When LiYBr4 (space group C2/m) is calculated with HSE06+D3, the mean Br-site bond distance (CN = 3) is 2.788 angstrom.